r²SCAN gives orthorhombic beryllium silicon nitride in Pna2$_1$, No. 33 a calculated band gap of 5.80 eV.
r2SCAN with HSE06 band edges predicts that a cadmium-on-sulfur antisite defect in Cd$_3$BeS$_4$ in I$\bar{4}$2m, No. 121 (growth conditions giving the lowest defect formation energy) has a formation energy with Fermi level in mid gap of 1.42 eV.
r²SCAN gives Y$_2$In$_2$Al in C2/m, No. 12 a states at the Fermi level per eV per atom of its element (Y 4d) of 1.04, a states at the Fermi level per eV per atom of its element (In 5s) of 0.026, a states at the Fermi level per eV per atom of its element (In 5p) of 0.30 and a states at the Fermi level per eV per atom of its element (Al 3p) of 0.23.
HSE gives LiGaSTe in Cc, No. 9 a bulk modulus of 37 GPa.
r2SCAN+rVV10 with HSE06 band edges gives Pnma ThSe$_2$(001) on P4/nmm NaMgAs(001), fit 2 a valence offset (film less substrate) of -0.182 eV and a conduction offset (film less substrate) of -0.886 eV.
BEEF-vdW gives BiSbSe$_2$Te in P2$_1$/m, No. 11 a lowest optical phonon at the zone centre (negative if imaginary) of 35.00 cm⁻¹.
OFR2 predicts that MgVO3 in Cmcm (-1% biaxial strain in the (010) plane) has a largest spin moment on one atom of 0.989 μB and a median energy of the optical transitions of 6.903 eV.
r2SCAN with HSE06 band edges gives Nd on Ag's site in Ag6Mo10O33 in P-1 (site 2i at 0.16 0.48 0.21) (remark: further charges may be stable) a unpaired electrons outside 4f shells (charge +2) of 0.00 and a unpaired electrons outside 4f shells (charge +1) of 1.
HSE predicts that a calcium atom occupying an aluminum lattice site paired with a chlorine atom occupying an oxygen lattice site in α-aluminum(III) oxide has a transition level above valence band (+2/+1) of 0.31 eV, a transition level below conduction band (+2/+1) of 7.80 eV, a transition level above valence band (+1/0) of 0.84 eV and a transition level below conduction band (+1/0) of 7.27 eV.
r²SCAN predicts that Pd2Pt6Cu in P-6m2 has a formation energy of -0.02 eV per atom.
r²SCAN predicts that Ba3Al2(HPO3)6 in R-3 has an elastic constant (C15) of 4.2 GPa.
the Bethe-Salpeter equation for an X-ray absorption spectrum (on r2SCAN's bands) gives ZnInON in Pca2$_1$, No. 29 a cross-section at the first peak of the N K edge by the Bethe-Salpeter equation of 2.11 Mb.